Crystal & Symmetry & Case & Method & Remark & Result & expt. \\
\hline
Na$_3$AlF$_6$ & I4/mmm & - & HSE06+BSE & - & binding energy E$_b$ of the lowest-energy direct exciton 1.973 eV; lowest bright exciton energy 5.982 eV; real part of the complex refractive index at 589 nm with excitonic effects 1.365 & Na3AlF6 (cryolite, P21/c): refractive index 1.33 (single crystal, at 589 nm, mean refractive index) \\
Pd$_4$CuNiIn$_6$ & I4/mmm & - & GGA-PBEsol & - & bulk modulus B$_0$ 131 GPa & - \\
SrMgLa$_2$O$_5$ & Immm & - & GGA-PBEsol & - & bulk modulus B$_0$ 114 GPa & - \\
AgGe$_3$Te$_4$ (10$\bar{2}$) surface & Pm & - & r2SCAN+rVV10 & - & E$_{surf}$ 0.44 J m-2 & - \\
BiNb$_2$O$_6$F (100) surface & Imma & - & r²SCAN & perhaps lowered by a distortion & E$_{surf}$ 0.70 J m-2 & - \\
Cd$_2$Si(P$_2$O$_7$)$_2$ & C2/c & - & r2SCAN shifted to the HSE06 gap & - & direct absorption edge (α = 1 μm⁻¹) 6.93 eV; calculated absorption edge offset above E$_g$ 0.74 eV; direct absorption edge (α = 10 μm⁻¹) 7.93 eV; absorption coefficient at 589 nm from direct transitions 0.00 per μm; ideal solar conversion efficiency of a 0.5 micron thick PV cell without phonon-assisted absorption 0.0 % & - \\
CeAuCd & P$\bar{6}$2m & - & r²SCAN & - & d$_{NN}$(Au–Cd) 2.86 Å; d$_{NN}$(Ce–Au) 3.15 Å & - \\
Sr$_2$O(CN$_2$) & R$\bar{3}$m & N$_\text{i}$ & r2SCAN with HSE06 band edges & - & charge-state transition level (0/1+) referenced to the VBM 1.51 eV; charge-state transition level (0/1+) under the CBM 3.40 eV; charge-state transition level (1-/0) referenced to the VBM 2.17 eV; charge-state transition level (1-/0) under the CBM 2.74 eV & - \\
FeNi$_6$Pt$_2$ & C2/m & - & r²SCAN & - & on-site magnetic moment m_Fe 3.18 μB; on-site magnetic moment m_Pt 0.29 μB & - \\
Y$_2$Pd$_5$Ag & Pbam & - & r²SCAN & - & C$_{abs}$/V of a small sphere in water (400–700 nm) 9.9 μm²/μm³; C$_{abs}$/V of a small sphere in water (700–1350 nm) 2.7 μm²/μm³ & - \\
Ca$_2$Pt$_3$CuSi$_4$ & P$\bar{4}$m2 & - & r²SCAN & - & shear modulus of elasticity 46.0 GPa; Young's modulus 123 GPa; Poisson coefficient 0.34; density 8.16 g/cm3; B 130 GPa; universal anisotropy index (5G_V/G$_R$ + K$_V$/K$_R$ − 6) 0.50 & - \\
Mg3H5F & P2/m & - & r²SCAN & - & electron effective mass along b 0.49 m₀; electron effective mass m$_e$* at 6° to [10$\bar{1}$] 0.66 m₀; effective mass of conduction electrons along a direction inclined 25° to the reciprocal lattice vector a* 1.5 m₀ & - \\
Ca$_2$Ir$_3$InGa$_4$ & P$\bar{4}$m2 & - & r²SCAN & - & imaginary part of the interband dielectric function at 0.5 eV 71; imaginary part of the interband dielectric function at 0.75 eV 56; imaginary part of the interband dielectric function at 1 eV 46; imaginary part of the interband dielectric function at 1.25 eV 33; imaginary part of the interband dielectric function at 1.5 eV 27; imaginary part of the interband dielectric function at 2 eV 16 & - \\
Sr2Sc2Si2O & I4/mmm & Si 2p3/2 core level & HSE06 & The crystal has few states at the Fermi level, so the lifted electron may raise that level in the supercell, and the energy with it. In r2SCAN such crystals' lines lay up to 0.8 eV above those with the electron taken out & binding energy with respect to E$_F$ 98.03 eV & - \\
UBa$_2$Cs$_3$Te$_6$ & C2/m, monoclinic & - & r2SCAN+rVV10 & - & electron effective mass in a direction tilted 10 degrees from the a axis 1.7 m₀; conduction-band effective mass at 10° from the normal to the (001) plane 8.5 m₀; electron effective mass along b 22 m₀ & - \\
MnGe3I8 & R-3m & - & r2SCAN+U+rVV10 & - & magnitude of the Mn spin magnetic moment with spin-orbit coupling 4.62 μB & - \\